Computed values

compound & space group & functional & result \\
\hline
K2PmYO4 & P2/m, monoclinic & r²SCAN & unit cell volume 133.7 Å³; number of atoms in the cell 8 \\
Cu4CdSn & P63mc & r²SCAN & unit cell volume 175.6 Å³; number of formula units Z 2; volume per atom 14.63 Å³ \\
YMoN2 & P2/c, monoclinic & r²SCAN & cell volume (8 atoms) 96.72 Å³ \\
CsLa4Zn2GeAsO5 & P21/m, monoclinic & r²SCAN & cell volume (Z = 2) 573.2 Å³ \\
Mg27Ni8TcO36 & P4/mmm, tetragonal & r²SCAN+U & unit-cell volume 670.3 Å³; number of formula units Z 1 \\
Si3CSn2 & Cm, monoclinic & r²SCAN+SOC & unit cell volume (Z = 2) 244.0 Å³; volume per atom 20.34 Å³ \\
AgAuSn8 & C222, orthorhombic & BEEF-vdW & conventional cell volume 548.5 Å³; number of formula units Z 2; volume per atom 27.42 Å³ \\
Mo3TaSe6Te2 & P2/m, monoclinic & r²SCAN+rVV10 & unit-cell volume 268.2 Å³; number of formula units Z 1 \\
Mg17Zn12 & I-43m, cubic & r²SCAN & unit cell volume (Z = 2) 1054 Å³ \\
MgCr2SnO6 & R3, rhombohedral & HISS & unit cell volume (hexagonal axes) 307.3 Å³; number of formula units Z 3 \\
Ac3CuAl2O9 & P-3m1, trigonal & r²SCAN & volume of the conventional unit cell (15 atoms) 176.0 Å³; volume per atom 11.73 Å³ \\
ordered Mn8Sn0.5Ge0.5 & C2/m, monoclinic & HSEsol & unit cell volume 385.8 Å³; number of atoms in the cell 36 \\